{"formula": "trigonal AcAuSbH", "sg": "P3m1", "xc": "DFT (r2SCAN)", "electron effective mass [m0]": 0.31}